Calculated properties

PtBr2 (Pnnm) / r2SCAN meta-GGA / calculated energy band gap: 1.03 eV